First-principles data

At the r2SCAN+U level, Cs2UCl2F4 (space group C2/m) shows an electron effective mass for density of states calculations of 22 m₀, an effective density of states for electrons at room temperature of 2.7e+21 per cm³, an E(next same-spin CB) − E(lowest CB) of 0.19 eV, an energy distance to the bottom of the conduction band of opposite spin of 0.58 eV, a density of states effective mass of holes of 25 m₀ and a Nv at room temperature of 3.2e+21 per cm³.
According to r2SCAN meta-GGA, Ba2CaO2F2 (space group I4/mmm) has an electron effective mass for density of states calculations of 0.51 m₀, an effective density of states for electrons at room temperature of 9.2e+18 per cm³, a splitting between the lowest and second-lowest conduction bands of 1.16 eV, an effective hole mass of 1.4 m₀, a density of states effective mass of holes of 5.2 m₀ and a Nv at room temperature of 3e+20 per cm³.